We ran DFT (r2SCAN) on the Mo-Fe-Co compound Mo2Fe3Co in P63/mmc, no. 194 and found that its energy above hull is 198 meV/atom, its cohesive energy is 4.89 eV/atom, its states at Fermi level is 0.91 per eV per atom, its unenhanced Sommerfeld coefficient is 12.84 mJ/(mol K²) and its density is 9.02 g/cm³.
We ran DFT (r2SCAN) on the platinum germanide Pt3Ge in I4/mcm, no. 140 and found that its energy above hull is 13 meV/atom, its cohesive energy is 5.54 eV/atom, its states at Fermi level is 0.17 per eV per atom, its unenhanced Sommerfeld coefficient is 1.60 mJ/(mol K²), its density is 17.88 g/cm³ and its formation energy with spin-orbit coupling is -0.274 eV/atom.
We ran DFT (r2SCAN) on Co2SiP in P21/c, no. 14 and found that its energy above hull is 0.0 meV/atom, its cohesive energy is 4.89 eV/atom, its states at Fermi level is 0.17 per eV per atom, its unenhanced Sommerfeld coefficient is 1.56 mJ/(mol K²) and its density is 6.50 g/cm³.
When the barium palladium tin sulfide BaPd2SnS4 in I-42m, no. 121 is calculated with DFT (r2SCAN), the energy above hull is 111 meV/atom, the cohesive energy is 4.07 eV/atom, the states at Fermi level is 0.22 per eV per atom, the unenhanced Sommerfeld coefficient is 4.08 mJ/(mol K²), the density is 5.41 g/cm³ and the formation energy with spin-orbit coupling is -0.898 eV/atom.